First-principles data

At the r²SCAN+DMFT at 600 K with a fixed double counting, paramagnetic, with an assumed rate for phonons level, Fe5Pd (P4/mmm) (double counting: fixed, bands: r2scan, kelvin: 600) shows a resistivity at 600 K by DMFT of 87 μΩ cm and a Seebeck coefficient at 600 K by DMFT of -4.1 μV/K.